Computed values

[PET-OMat-S (machine-learned potential)] YInN2 (P3m1): conventional cell volume (Z = 1) = 68.67 Å³
[r²SCAN] BaLaScTcO6 (R3): conventional cell volume (hexagonal axes) = 400.2 Å³, number of formula units Z = 3
[PET-OMat-S (machine-learned potential)] SnGeAs2 (I-42d) (remark: doubtful: it relaxed to a cell whose proportions differ from the given one's by over 8%): conventional cell volume = 423.7 Å³, number of formula units Z = 4
[r²SCAN] Ba5Ti2W2O15 (P-3m1): conventional cell volume = 325.7 Å³, number of atoms in the cell = 24
[PET-OMat-S (machine-learned potential)] Nb4O5 (P42/nmc): conventional cell volume = 221.0 Å³, number of formula units Z = 2
[rSCAN] CuTlS2 (P-4m2): conventional cell volume = 88.85 Å³, number of atoms in the cell = 4
[PET-MAD-S 1.6 (machine-learned potential)] MgZn3Se2STe (Pm): conventional cell volume = 193.4 Å³, number of formula units Z = 1
[GFN1-xTB (tight binding)] Ga5PAs4 (I-4): conventional cell volume = 473.8 Å³, number of atoms in the cell = 20, volume per atom = 23.69 Å³
[revPBE+D3] tetragonal scheelite BiVO4 (I41/a): conventional cell volume = 307.9 Å³, number of formula units Z = 4
[PBE+U] LiV3Zn2O8 (C2/m): conventional cell volume = 301.3 Å³, number of formula units Z = 2, volume per atom = 10.76 Å³
[HSE] scheelite-type RbTcO4 (I41/a): conventional cell volume (Z = 4) = 469.7 Å³
[r²SCAN] CsNaHg2F8 (P-1): conventional cell volume = 211.9 Å³, number of formula units Z = 1, volume per atom = 17.66 Å³
[r²SCAN] CoS (Fm-3m): conventional cell volume (Z = 32) = 1039 Å³
[MACE-MPA-0 (machine-learned potential)] In3Pt2 (C2/m): conventional cell volume = 206.6 Å³, number of formula units Z = 2
[r²SCAN] GdCd3 (P63/mmc): conventional cell volume = 189.2 Å³, number of atoms in the cell = 8, volume per atom = 23.65 Å³
[HSE06+D3] Sc2SeSCl2 (Pmm2): conventional cell volume (6 atoms) = 147.0 Å³, volume per atom = 24.51 Å³
[PET-OMat-S (machine-learned potential)] Ni3Ga2In (P4/mmm): conventional cell volume (Z = 1) = 80.75 Å³, volume per atom = 13.46 Å³
[r2SCANh] LiHgPO4 (P-421m): conventional cell volume = 170.4 Å³, number of formula units Z = 2, volume per atom = 12.17 Å³
[PBE+D3(BJ)] GeSi2O6 (C2): conventional cell volume = 232.9 Å³, number of formula units Z = 2
[GGA-PBEsol] LiBC (P63/mmc): conventional cell volume = 45.20 Å³, number of atoms in the cell = 6
[GGA-PBEsol] AuHf8C4SeBr7 (P3m1): conventional cell volume = 428.6 Å³, number of atoms in the cell = 21, volume per atom = 20.41 Å³
[GGA-PBE] Y2Mn12GaGe11 (P6mm): conventional cell volume (26 atoms) = 378.8 Å³, volume per atom = 14.57 Å³
[r2SCAN+rVV10] NiZr19Br19 (R-3): conventional cell volume (hexagonal axes, Z = 6) = 5841 Å³, volume per atom = 24.96 Å³
[PBE+D3(BJ)] ZrSSe (P3m1): conventional cell volume = 68.82 Å³, number of formula units Z = 1
[optB88-vdW] B2 RhGa (Pm-3m): conventional cell volume = 28.06 Å³, number of atoms in the cell = 2, volume per atom = 14.03 Å³
[GGA-PBE] MgSnSeTe (R3m): conventional cell volume (hexagonal axes) = 328.1 Å³, number of formula units Z = 3
[optPBE-vdW] Pt4In3Ge (I4/mmm): conventional cell volume (16 atoms) = 291.0 Å³
[r²SCAN] LiLuGe (P63mc): conventional cell volume (Z = 2) = 111.8 Å³
[r²SCAN] BaCa(BO3)F (Cm): conventional cell volume = 615.3 Å³, number of formula units Z = 6
[rVV10] CH3F (P21/c): conventional cell volume = 175.6 Å³, number of formula units Z = 4
[r²SCAN] PtHfO4 (Pnma): conventional cell volume (24 atoms) = 325.7 Å³
[DFT-LDA] NaPt2Te3 (R-3m): conventional cell volume (hexagonal axes, Z = 6) = 947.6 Å³